DFT results

CaWF₅ in C2/c, (112̄) surface, terminated by 2 F, with F beneath by r2SCAN+U → outward displacement of the outermost F atoms relative to the slab centre -0.07 Å
TbIrSi in Pnma, (100) surface, terminated by a half layer of Tb, with Ir, Si, Si, Ir, 2 Tb and Ir beneath by DFT (r2SCAN) → outward displacement of the outermost Tb atoms relative to the slab centre -0.19 Å